DFT results

| compound | symmetry | system | functional | remark | net moment [μB per atom] |
|---|---|---|---|---|---|
| Rb2ZnPdF6 | Fm-3m | - | r2SCAN meta-GGA | - | 0.00 |
| NbCoNiAl | P4_2/mmc, no. 131 | - | MS-B86bl | doubtful | 0.35 |
| V15Mn | Cmmm, no. 65 | - | r2SCAN meta-GGA | - | 0.08 |
| CaYMg2 | P4/mmm, no. 123 | - | r2SCAN meta-GGA | - | 0.08 |
| Rb3ThNp3Se8 | C2/m, no. 12 | - | r2SCAN+rVV10 | - | 0.80 |
| Er2B3C2 | Cmmm, no. 65 | - | r2SCAN meta-GGA | - | 0.86 |
| MgTaVIr3Sb3 | Cm, no. 8 | - | r2SCAN meta-GGA | - | 0.00 |
| Ag3Cd2PuO6 | C2/m, no. 12 | - | r2SCAN meta-GGA | - | 0.00 |
| Be3ZnPo4 | Pmn21 | - | HSE06+D3 | - | 0.00 |
| TiFeNiRh | Pmmm, no. 47 | - | r2SCAN meta-GGA | - | 0.69 |
| CrIr2 | C2/m, no. 12 | - | HISS | - | 0.00 |
| AlTiO3 | R-3, no. 148 | - | r2SCAN meta-GGA | - | 0.00 |
| CaTa2O4 | Pbcm, no. 57 | - | r2SCAN meta-GGA | - | 0.00 |
| Ni(SCN)2 | C2/m, no. 12 | - | r2SCAN+rVV10 | the magnetic order is undecided | 0.29 |
| Hf3RuIr2 | Cmmm | - | r2SCAN meta-GGA | - | 0.08 |
| Mn2Pd3Pt3 | Pmmm | - | r2SCAN meta-GGA | - | 0.00 |
| V2FeB2 | P4/mbm, no. 127 | - | r2SCAN meta-GGA | - | 0.00 |
| Pt5Ni | Cmmm | - | rMS-RPBEl | - | 0.30 |
| AuF2 | Immm, no. 71 | - | r2SCAN+rVV10 | - | 0.00 |
| MnSc2N3 | C2/m, no. 12 | - | r2SCAN meta-GGA | - | 0.00 |
| Co5Ru | Amm2, no. 38 | - | r2SCAN meta-GGA | - | 1.56 |
| Pd2Cu5Be5 | P4/nmm | - | DFT (PBEsol) | - | 0.00 |
| Hf2ZrVN4 | P4mm | on the lattice of Hf2ZrTiN4 | v2-sregTM | - | 0.25 |
| Ti3SnO7 | P2_1/m, no. 11 | - | HSE06 hybrid DFT | - | 0.00 |